* B2 GaRh [Pm-3m, cubic]: DFT (r2SCAN) energy required to release solid Ga 1.45 eV/atom